Simulation summary

We ran r²SCAN+U on NiGa2TeO6 (No. 15) and found that its total spin moment per formula unit is 0.00 μB.
We ran N12 on Rb3CrTe4 (No. 217) (remark: another spin order may be lower) and found that its total spin moment per formula unit is 1.00 μB.
We ran PBEsol on ThTaC2 (Pnma) and found that its total spin moment per formula unit is 0.00 μB.
When Ba3RuO6 (R-3) is calculated with r2SCAN, the total spin moment per formula unit is 2.0 μB.
We ran r2SCAN on K2Zn3SiAs4 (No. 21) and found that its total spin moment per formula unit is 0.00 μB.
When CoZnAsCl (No. 8) is calculated with PBE+D3(BJ) (remark: not the ground state), the total spin moment per formula unit is 0.00 μB.
We ran r2SCAN on Ti8IrPt7Ge8 (F-43m) and found that its total spin moment per formula unit is 0.00 μB.
We ran r2SCAN on rhombohedral KAsF6 (R-3) and found that its total spin moment per formula unit is 0.00 μB.
We ran r2SCAN on Zr5MnZn4 (P4/mmm) and found that its total spin moment per formula unit is 0.00 μB.
We ran r²SCAN+rVV10 on K3Rh9In3Sn8 (No. 25) and found that its total spin moment per formula unit is 0.00 μB.
When spinel MnFe2O4 (Fd-3m) is calculated with r²SCAN+D3 (remark: D3 may have made this false), the total spin moment per formula unit is 5.00 μB.
When Cs2SiS3 (No. 12) is calculated with HSE06, the total spin moment per formula unit is 0.00 μB.
We ran HSE06 on Fe3Rh4Si (No. 139) and found that its total spin moment per formula unit is 0.00 μB.
We ran r2SCAN on 6H-Ba3ScIr2O9 (remark: the magnetic order is undecided) and found that its total spin moment per formula unit is 0.76 μB.
When Li2Al3Si (No. 115) is calculated with r2SCAN, the total spin moment per formula unit is 0.00 μB.
We ran HSE06 on Hf2TiO6 (No. 19) and found that its total spin moment per formula unit is 0.00 μB.
When HfSn3O5 (No. 29) is calculated with r²SCAN+rVV10, the total spin moment per formula unit is 0.00 μB.
We ran PBE on Lu4S3Cl6 (P1) and found that its total spin moment per formula unit is 0.00 μB.
We ran HSE06 on Cu4Te3S (No. 31) and found that its total spin moment per formula unit is 0.00 μB.
We ran SOGGA on SrSn2NiF8 (P2/m) (remark: another spin order may be lower) and found that its total spin moment per formula unit is 2.00 μB.
We ran r2SCAN on HoZrN2 (No. 166) (remark: 4f moments left out) and found that its total spin moment per formula unit is 0.00 μB.
When sodium nitrite (No. 59) is calculated with r2SCAN, the total spin moment per formula unit is 0.00 μB.
We ran r2SCAN on LaCoGa (No. 62) and found that its total spin moment per formula unit is 0.00 μB.
When tetrataenite (NiFe) is calculated with PBE, the total spin moment per formula unit is 3.26 μB.
We ran r²SCAN+rVV10 on Zn3Te2Br2 (No. 115) and found that its total spin moment per formula unit is 0.00 μB.
We ran r2SCAN on BaEuWO5 (Pnma) (remark: the magnetic order is undecided) and found that its total spin moment per formula unit is 7.00 μB.
We ran r²SCAN+U+rVV10 on SrFe2Cl8 (No. 15) and found that its total spin moment per formula unit is 0.00 μB.
When LuAuSi (P-6m2) is calculated with r2SCAN, the total spin moment per formula unit is 0.00 μB.
When ScSiTe (No. 129) is calculated with r2SCAN, the total spin moment per formula unit is 0.00 μB.
When EuGa2Se2S2 (No. 66) is calculated with r²SCAN+rVV10, the total spin moment per formula unit is 0.00 μB.
We ran WC on MnAu2 (No. 139) and found that its total spin moment per formula unit is 4.01 μB.
We ran vdW-DF-cx on Co4Ni3 (Immm) and found that its total spin moment per formula unit is 8.47 μB.